DFT results

crystal & space group & functional & result \\
\hline
CsRbNiI$_{4}$ (cesium rubidium nickel iodide) & #11 & r2SCAN+U+rVV10 & volume of the unit cell (Z = 2) 594.4 Å³ \\
Cu-Ag-Al compound Cu$_{4}$AgAl$_{5}$ & #123 & PET-OMat-S (machine-learned potential) & volume of the unit cell 140.2 Å³; number of atoms in the cell 10 \\
Co$_{2}$NiB (cobalt nickel boride) & #62 & DFT-r2SCAN & volume of the unit cell (16 atoms) 148.2 Å³ \\
Sr$_{2}$CuWO$_{6}$ (strontium copper tungstate) & #12 & DFT-PBEsol & volume of the unit cell 248.8 Å³; number of atoms in the cell 20 \\
FeOI & #13 & r2SCAN+rVV10 & volume of the unit cell 122.2 Å³; number of formula units Z 2 \\
ZrVGe (zirconium vanadium germanide) & #129 & optPBE-vdW & volume of the unit cell (Z = 2) 102.6 Å³ \\
AuCuIn$_{2}$Te$_{4}$ (gold copper indium telluride) & #121 & HISS & volume of the unit cell 501.8 Å³; number of formula units Z 2 \\
In$_{5}$GaP$_{6}$ (indium gallium phosphide) & #156 & GFN1-xTB (tight binding) & volume of the unit cell 309.7 Å³; number of formula units Z 1; volume per atom 25.81 Å³ \\
ZnRh$_{2}$SiS$_{6}$ & #8 & r2SCAN+rVV10 & volume of the unit cell (80 atoms) 1403 Å³; volume per atom 17.54 Å³ \\
Zr2V3Ru & P63/mmc & DFT-PBEsol & volume of the unit cell (Z = 2) 192.4 Å³; volume per atom 16.03 Å³ \\
CuSi & Immm & DFT (LDA) & volume of the unit cell 107.5 Å³; number of atoms in the cell 8; volume per atom 13.44 Å³ \\
Sr-Pt-Zn compound Sr$_{3}$Pt$_{2}$Zn & #62 & DFT-PBEsol & volume of the unit cell (24 atoms) 644.4 Å³ \\